| Crystal | Space group | Method | Remark | Result | experiment |
|---|---|---|---|---|---|
| osmium silicide OsSi₂ | Cmce, No. 64 | r²SCAN | - | energy above hull 0.0 meV/atom; cohesive energy 6.30 eV/atom; density 9.66 g/cm³; formation energy with spin-orbit coupling -0.464 eV/atom | density = 9.66 g/cm³ (orthorhombic), formation enthalpy = -114.7 kJ/mol |
| cesium lanthanum plutonium sulfide Cs₄La₃PuS₈ | R-3m, No. 166 | r²SCAN+rVV10 | - | energy above hull 4 meV/atom; cohesive energy 4.89 eV/atom; density 4.73 g/cm³; formation energy with spin-orbit coupling -2.127 eV/atom | - |
| CrVW2O8 | Cmmm | r²SCAN+U | - | energy above hull 0.0 meV/atom; density 7.67 g/cm³ | - |
| strontium thulium silver selenide SrTmAgSe₃ | P2₁/m, No. 11 | r²SCAN+rVV10 | 4f levels left out | energy above hull 1 meV/atom; density 6.58 g/cm³ | - |
| NaNpP₂O₇ | C2, No. 5 | r²SCAN | - | energy above hull 61 meV/atom; cohesive energy 5.65 eV/atom; density 4.66 g/cm³; formation energy with spin-orbit coupling -2.703 eV/atom | - |
| francium sodium plutonium chloride Fr₂NaPuCl₆ | Fm-3m, No. 225 | r²SCAN+U | - | energy above hull 0.0 meV/atom; density 4.67 g/cm³ | - |
| rubidium gold sulfide RbAu₃S₂ | P-3m1, No. 164 | r²SCAN+rVV10 | - | energy above hull 0.0 meV/atom; cohesive energy 3.54 eV/atom; density 7.77 g/cm³; formation energy with spin-orbit coupling -0.454 eV/atom | - |
| sodium lanthanum silver selenide NaLa₂AgSe₄ | P2/m, No. 10 | r²SCAN+rVV10 | - | energy above hull 56 meV/atom; cohesive energy 4.66 eV/atom; density 5.63 g/cm³ | - |
| Rb2ZnPH | P21/m | r²SCAN+rVV10 | - | energy above hull 30 meV/atom; cohesive energy 2.27 eV/atom; density 3.38 g/cm³ | - |
| Tl₂TeAt₄ | I4/mmm, No. 139 | r²SCAN+rVV10 | - | energy above hull 49 meV/atom; density 7.53 g/cm³; formation energy with spin-orbit coupling -0.213 eV/atom | - |
| silver chromium vanadium sulfide Ag₂CrV₂S₆ | C2/m, No. 12 | r²SCAN | - | energy above hull 34 meV/atom; cohesive energy 4.13 eV/atom; density 4.26 g/cm³ | - |
| potassium sodium tin oxide K₃NaSn₂O₆ | C2/m, No. 12 | r²SCAN | - | energy above hull 0.0 meV/atom; cohesive energy 4.11 eV/atom; density 4.64 g/cm³; formation energy with spin-orbit coupling -1.840 eV/atom | - |
| Nd₂Be₂SiO₇ | P-42₁m, No. 113 | r²SCAN | 4f levels left out | energy above hull 0.0 meV/atom; density 5.45 g/cm³ | - |
| GeSeBr2 | Pnna | r²SCAN+rVV10 | - | energy above hull 12 meV/atom; cohesive energy 2.95 eV/atom; density 4.12 g/cm³ | - |
| francium osmium hydride Fr₃OsH₇ | Fmm2, No. 42 | r²SCAN | - | energy above hull 0.0 meV/atom; density 6.93 g/cm³; formation energy with spin-orbit coupling -0.282 eV/atom | - |
| Gd3Lu13O24 | C2 | r²SCAN | - | energy above hull 6 meV/atom; cohesive energy 7.24 eV/atom; density 9.13 g/cm³ | - |
| sodium platinum iodide Na₂PtI₆ | R-3, No. 148 | r²SCAN+rVV10 | - | energy above hull 7 meV/atom; cohesive energy 2.64 eV/atom; density 5.31 g/cm³; formation energy with spin-orbit coupling -0.724 eV/atom | - |
| cesium zinc telluride Cs₂ZnTe₂ | Ibam, No. 72 | r²SCAN+rVV10 | - | energy above hull 0.0 meV/atom; cohesive energy 2.73 eV/atom; density 4.65 g/cm³; formation energy with spin-orbit coupling -1.075 eV/atom | - |
| C₉H₅N₂NiS₂ | C2/c, No. 15 | r²SCAN+rVV10 | - | energy above hull 381 meV/atom; cohesive energy 5.18 eV/atom; density 1.83 g/cm³ | - |
| KNI | P2₁/c, No. 14 | r²SCAN+rVV10 | - | energy above hull 44 meV/atom; cohesive energy 3.49 eV/atom; density 2.51 g/cm³; formation energy with spin-orbit coupling -1.091 eV/atom | - |
| Ba₂Sr₆MnTi₇O₂₄ | Cmm2, No. 35 | r²SCAN+U | - | energy above hull 14 meV/atom; density 5.42 g/cm³ | - |
| BaTaSbS6 | P312 | r²SCAN+rVV10 | - | energy above hull 97 meV/atom; cohesive energy 4.56 eV/atom; density 4.31 g/cm³; formation energy with spin-orbit coupling -1.022 eV/atom | - |
| KAs₄O₆Br | P6/mmm, No. 191 | r²SCAN+rVV10 | - | energy above hull 0.0 meV/atom; cohesive energy 4.09 eV/atom; density 4.06 g/cm³ | - |
| NaCaHoBr6 | P-31c | r²SCAN+rVV10 | 4f levels left out | energy above hull 0.0 meV/atom; density 4.13 g/cm³ | - |
| sodium lithium copper hydride NaLiCuH₃ | P2₁/m, No. 11 | r²SCAN | - | energy above hull 65 meV/atom; cohesive energy 2.46 eV/atom; density 2.34 g/cm³ | - |
| La-Y compound La₇Y | P-6m2, No. 187 | r²SCAN | - | energy above hull 26 meV/atom; cohesive energy 3.93 eV/atom; density 5.80 g/cm³ | - |
| NaZn(SO₄)F | C2/c, No. 15 | r²SCAN | - | energy above hull 0.0 meV/atom; cohesive energy 4.17 eV/atom; density 3.65 g/cm³ | - |
| lithium copper zirconium telluride LiCuZrTe₃ | C2/m, No. 12 | r²SCAN+rVV10 | - | energy above hull 31 meV/atom; cohesive energy 4.03 eV/atom; density 5.78 g/cm³; formation energy with spin-orbit coupling -0.818 eV/atom | - |
| potassium manganese iron chloride K₂MnFeCl₆ | I4/m, No. 87 | r²SCAN+U | - | energy above hull 19 meV/atom; density 2.72 g/cm³ | - |
| C3H2N6O2 | P212121 | r²SCAN+rVV10 | - | energy above hull 635 meV/atom; cohesive energy 4.61 eV/atom; density 1.83 g/cm³ | - |
| francium thallium rhodium fluoride Fr₂TlRhF₆ | Fm-3m, No. 225 | r²SCAN | - | energy above hull 0.0 meV/atom; density 7.15 g/cm³; formation energy with spin-orbit coupling -2.370 eV/atom | - |
| thallium silver actinium bromide TlAgAcBr₅ | C2/c, No. 15 | r²SCAN+rVV10 | - | energy above hull 120 meV/atom; cohesive energy 3.53 eV/atom; density 5.47 g/cm³; formation energy with spin-orbit coupling -1.403 eV/atom | - |